Calculated properties

[r²SCAN] Zn2Sr2As3 (C2/m), Ga(Zn) (site 1 of 2), 1 in 12: unit-cell parameter a = 16.21 Å, cell length b = 4.297 Å, cell length c = 11.98 Å, mean distance between the dopant and its 4 nearest neighbours = 2.539 Å, atomic volume change ΔΩ/Ω_0 = 0.377 %
[HSE06] Ge3Si (R-3m): computed direct band gap = 1.095 eV